Compound & Symmetry & System & Functional & Result \\
\hline
C16H39NaO6Si3 & R3, no. 146 & - & r²SCAN+rVV10 & Vzz(Na) 0.118 ×10²¹ V/m²; EFG asymmetry parameter η at the Na site 0.00; Na NQCC (absolute value) 0.297 MHz; highest zero-field quadrupole resonance frequency of the Na nuclei 0.148 MHz; Vzz(Si) 5.51 ×10²¹ V/m²; EFG asymmetry parameter η at the Si site 0.74 \\
αII-VO(PO4) & - & hole carriers & r²SCAN + spin-orbit coupling & thermoelectric power (TEP) at 600 K with doping of 1e+18 per cubic centimetre 707 uV/K; thermoelectric power (TEP) at 600 K with doping of 1e+19 per cubic centimetre 509 uV/K; thermoelectric power (TEP) at 600 K with doping of 1e+20 per cubic centimetre 314 uV/K; thermoelectric power (TEP) at 600 K with doping of 1e+21 per cubic centimetre 142 uV/K \\
Sr2Ca3Ag2 & C2/m, no. 12 & (20-1) surface, top layer Sr, then Ca & r2SCAN & specific surface energy 0.5 J m⁻² \\
CoFe2Se4 & C2/m, no. 12 & - & r2SCAN & N(EF) 0.33 per eV per atom \\
4H-SiC & - & oxygen on the carbon site next to arsenic on the silicon site & r2SCAN & (+3/+2) triple donor level above the valence band -0.30 eV; (+2/+1) double donor level above the valence band 0.28 eV \\
ThCr2Si2-type BaCo2As2 & I4/mmm & - & r2SCAN & intraband plasma frequency 3.12 eV; rms band velocity at the Fermi level 3.55 ×10⁵ m/s; product of resistivity and mean free path 19.1 ×10⁻¹⁶ Ω m²; smallest intraband plasma frequency 2.58 eV; largest intraband plasma frequency 3.36 eV; figure of merit ρλ along the optimal transport axis 16.4 ×10⁻¹⁶ Ω m² \\
K2Ag2SnTe4 & Fmm2 & - & r²SCAN+rVV10 & splitting of the top two valence bands 0.26 eV \\
CoRhP & Pnma & - & r2SCAN & magnetization M 0.2 μB per atom \\